We ran r2SCAN+rVV10 on Na$_{2}$TlLaBr$_{6}$ (#146) and found that its volume of the conventional unit cell (hexagonal axes) is 1006 Å³ and its number of formula units Z is 3.
We ran r2SCAN+SOC on TiIn (#123) and found that its unit cell volume is 37.82 Å³, its number of formula units Z is 1 and its volume per atom is 18.91 Å³.
When CsRb$_{5}$Bi$_{2}$ (#156) is calculated with r2SCAN+rVV10, the cell volume V is 410.0 Å³ and the number of formula units Z is 1.
When Mg$_{6}$La$_{4}$CuAg (#42) is calculated with HSE06, the unit cell volume is 1296 Å³ and the number of atoms in the cell is 48.
When Ag$_{2}$CuSbS$_{4}$ (#82) is calculated with r2SCAN+rVV10, the conventional cell volume is 353.3 Å³, the number of formula units Z is 2 and the volume per atom is 22.08 Å³.
When WC-type NbN is calculated with LDA, the unit cell volume (2 atoms) is 20.96 Å³.
We ran GFN1-xTB (tight binding) on Al5GaAs6 (P31m) and found that its conventional cell volume is 264.5 Å³ and its number of formula units Z is 1.
When LiPb2SbSe4 (Imma) is calculated with r2SCAN+rVV10, the unit-cell volume is 822.7 Å³, the number of formula units Z is 4 and the volume per atom is 25.71 Å³.
We ran r2SCAN+D3(BJ) on CdHgSe2 (P3m1) and found that its cell volume is 115.5 Å³ and its number of formula units Z is 1.
We ran PBEsol on HfTa$_{2}$Cu$_{3}$Zn$_{6}$ (#35) and found that its unit cell volume is 343.3 Å³ and its number of formula units Z is 2.
We ran r2SCAN on GdIrSi3 (I4mm) and found that its cell volume (10 atoms) is 172.0 Å³ and its volume per atom is 17.20 Å³.
When LiSnBr$_{3}$ (#11) is calculated with r2SCAN+D3(BJ)-ATM, the volume of the conventional unit cell is 309.3 Å³ and the number of formula units Z is 2.
We ran r2SCAN on Sc$_{3}$As$_{2}$ (#62) and found that its volume of the conventional unit cell is 411.4 Å³ and its number of formula units Z is 4.
When Y$_{3}$WO$_{7}$ (#20) is calculated with r2SCAN, the volume of the unit cell (Z = 4) is 573.8 Å³.
We ran r2SCAN on Ti$_{2}$NiPdCu$_{2}$Ga$_{2}$ (#115) and found that its unit-cell volume is 107.8 Å³, its number of atoms in the cell is 8 and its volume per atom is 13.47 Å³.
When ZnSe (#136) is calculated with PBEsol, the cell volume V (8 atoms) is 188.3 Å³.
When InGa3NSb3 (Cm) is calculated with MACE-MPA-0 (machine-learned potential), the unit-cell volume is 382.9 Å³ and the number of atoms in the cell is 16.
When LaTeCl (Pnma) is calculated with r2SCAN, the unit cell volume is 344.5 Å³ and the number of formula units Z is 4.
When PdCoO$_{2}$ delafossite is calculated with LAK, the unit cell volume (hexagonal axes, 12 atoms) is 130.5 Å³.
We ran LDA on In$_{2}$BNP$_{2}$ (#8) and found that its volume of the conventional unit cell (12 atoms) is 198.5 Å³.
We ran r2SCAN on Tl$_{3}$HgO$_{4}$ (#221) and found that its conventional cell volume (Z = 1) is 125.4 Å³ and its volume per atom is 15.68 Å³.
We ran r2SCAN on Fe$_{2}$Pt$_{2}$Ni$_{3}$ (#65) and found that its unit cell volume (Z = 2) is 176.9 Å³.
We ran r2SCAN+SOC on MgBi2O6 (P42/mnm) and found that its unit-cell volume (Z = 2) is 228.8 Å³.
We ran PBE on L12 TiZn$_{3}$ and found that its unit cell volume is 59.85 Å³ and its number of atoms in the cell is 4.